Calculated properties

CaSrB12 (P4/mmm)
functional: r²SCAN
bulk modulus: 154 GPa